Computed values

Formula; Method; Remark; Cahill-Pohl minimum thermal conductivity at 300 K [W/(m K)]; Cahill-Pohl minimum thermal conductivity at high temperature [W/(m K)]; Longitudinal speed of sound [km/s]; Transverse speed of sound [km/s]
amorphous Al49Zr20K17B14 oxide; r²SCAN+rVV10; a learned potential made the glass; 1.0; 1.2; 5.81; 3.11
amorphous SnO₂–Ga₂O₃–ZnO (75 mol% SnO₂, 19 mol% Ga₂O₃, 6 mol% ZnO); r²SCAN+rVV10; a learned potential made the glass; 1.0; 1.2; 5.49; 2.85